BaSn2P2 (No. 166) was studied in r²SCAN, where its net magnetic moment equals 0.00 μB per formula unit. Sc4GeSe3 (No. 139) was studied in r²SCAN+rVV10, where its magnetic moment per formula unit equals 0.00 μB.